DFT results

r2SCAN meta-GGA run on Ce₂GeNbN₅ (space group #36) finished: worst-axis ρ0λ = 146 ×10⁻¹⁶ Ω m²
HSE06 hybrid DFT run on ordered CaI₀.₅Br₁.₅ (space group #164) finished: calculated lowest direct bandgap = 5.28 eV, calculated energy gap including spin-orbit interaction = 5.06 eV, calculated min. direct gap (incl. SOC) = 5.06 eV
r2SCAN meta-GGA run on NiPd6Pt (space group P4/mmm) finished: logarithmic volume derivative of the magnetic moment = 0.49, bulk modulus under hydrostatic loading = 195 GPa
HSE06 with spin–orbit coupling run on scheelite-type sodium rhenate(VII), p-type conduction finished: Seebeck coefficient at room temperature and a carrier concentration of 1e+18 cm⁻³ = 689 uV/K, Seebeck coefficient at room temperature and a carrier concentration of 1e+19 cm⁻³ = 492 uV/K, Seebeck coefficient at room temperature and a carrier concentration of 1e+20 cm⁻³ = 304 uV/K, Seebeck coefficient at room temperature and a carrier concentration of 1e+21 cm⁻³ = 161 uV/K
r2SCAN meta-GGA run on Sc3Se3S (space group I4132) finished: ħω_p (intraband, unscreened) = 2.74 eV, lowest bulk plasmon energy = 1.19 eV, width of the transparency window above the plasmon = 0.00 eV, solar-weighted absorptance of an optically thick sample = 69 %, VLT (10 nm film) = 57 %, average interband dielectric loss factor ε″ over the 800–2500 nm band = 3.6
GGA-PBEsol run on CuAu-I-type platinum manganese finished: plasma frequency per spin channel = 1.7 eV, density of states at the Fermi level per spin = 0.067 per eV per atom, electron–phonon coupling constant λ for each spin channel = 0.05, transport EPC parameter in each spin channel = 0.058
r²SCAN+rVV10 shifted to the HSE06 gap run on C₁₄H₆CrO₆S (space group #2) finished: calculated E_onset − Eg = 0.01 eV, direct absorption onset at α = 10 μm⁻¹ = 2.28 eV, direct-transition absorption coefficient α(589 nm) = 0.00 per μm, ideal solar cell efficiency η (thickness L = 0.5 μm, direct absorption) = 13.6 %
r²SCAN+U run on Li2V6O13 (space group C2/m) finished: imaginary part of the dielectric constant due to interband transitions at 3 eV = 1.1, imaginary part of the dielectric constant due to interband transitions at 5 eV = 6.1
r²SCAN with HSE06 band edges run on β-Ga2Se3 (space group Cc), interstitial Se, in the growth that favours it most (remark: further charges may be stable) finished: energy of formation for net charge +2 with the electron chemical potential at the VBM = 0.81 eV, energy of formation for net charge +1 with the electron chemical potential at the VBM = 1.25 eV, energy of formation for net charge 0 with the electron chemical potential at the VBM = 1.78 eV, energy of formation for net charge -2 with the electron chemical potential at the VBM = 5.76 eV
r²SCAN+rVV10 run on Pb₂CdO₂Cl₂ (space group #12) finished: electron effective mass me* at 6° from a = 0.38 m_e, me*[010] = 0.46 m_e, effective electron mass at 6° to the ab-plane normal = 1.2 m_e
r2SCAN meta-GGA run on ordered Mg₀.₅Hg₀.₂₅Zn₀.₂₅S (space group #121) finished: magnetization M = 0.00 μB per atom
r2SCAN meta-GGA run on Nb₇Ru (space group #139) finished: high-energy cut-off of the phonon spectrum = 30 meV
r2SCAN meta-GGA run on Mo₂CoNi (space group #47) finished: ħω_p (intraband, unscreened) = 5.29 eV, lowest principal unscreened plasma frequency = 4.52 eV, lowest bulk plasmon energy = 16.73 eV, negative of the ratio of the real to the imaginary part of the permittivity at 633 nm = 0.09, solar-weighted absorptance of an optically thick sample = 33 %, VLT (10 nm film) = 13 %
r2SCAN meta-GGA run on luzonite-type In₀.₂₅Ga₀.₇₅P finished: CBM effective mass = 0.18 m_e
r2SCAN meta-GGA run on Fe2Ni (space group Pnma) finished: Fe 3d orbital occupancy per atom = 6.7, barycentre of the filled part of the Fe 3d band referenced to the Fermi energy = -2.89 eV, Ni 3d orbital occupancy per atom = 8.8, barycentre of the filled part of the Ni 3d band referenced to the Fermi energy = -2.37 eV
r²SCAN+rVV10 shifted to the HSE06 gap run on K₃In₂I₅ (space group #12) finished: long-wavelength refractive index = 2.05, electronic dielectric constant = 4.21, n(589 nm) = 2.18, birefringence Δn at long wavelengths = 0.047, optical birefringence at 589 nm = 0.081, Abbe value = 10
GGA-PBEsol run on YbCu₄Al₈ (space group #71), neutral Cu antisite on the Al site (Cu_Al) (10-fold site), 26 atoms per supercell, pure elements as reference (remark: doubtful: it relaxed to a cell whose proportions differ from the given one's by over 8%) finished: formation energy = -0.40 eV
r²SCAN+U run on BiMoO4 (space group Pnc2) finished: ∂Eg/∂p = -8.1 meV/GPa, calculated band gap volume deformation potential = 0.86 eV, calculated dE_g^dir/d ln V = 0.50 eV, logarithmic volume derivative of the magnetic moment = 0.11, bulk modulus under hydrostatic loading = 106 GPa
r2SCAN meta-GGA run on Ga₂Hf₂O₇/InGaAs₂ gate stack (remark: a learned potential made the glass; this method failed its lab check) finished: density of the insulating layer = 7.171 g/cm^3, insulator ε∞ = 3.766
r²SCANh run on Ag8Cu8Al16GeS31 (space group Cm) finished: formation energy = -0.90 eV atom⁻¹
HSE06 hybrid DFT run on ordered InSe₀.₅S₀.₅ (space group #129), 4/4 superlattice finished: formation energy = -0.43 eV atom⁻¹
HSE06 hybrid DFT run on ordered AgGa₀.₅Al₀.₅O₂ (space group #164), Si incorporated on the Al sublattice (Si_Al) finished: (+/0) level relative to the valence band maximum = 2.37 eV, donor ionization energy (+/0) = 0.06 eV
r²SCAN+rVV10 run on NbRh3 (space group Pm-3m) finished: electronic DOS in a window of about ±0.4 eV centered on the Fermi energy = 0.583 states/eV per atom
HSE06 with spin–orbit coupling run on CsAu₃S₂ (space group #164), p-type conduction finished: peak relaxation-time-normalized power factor at room temperature = 7.4 ×10¹⁰ W/(m K² s), peak relaxation-time-normalized power factor at 600 K = 19 ×10¹⁰ W/(m K² s), peak relaxation-time-normalized power factor at 900 K = 34 ×10¹⁰ W/(m K² s)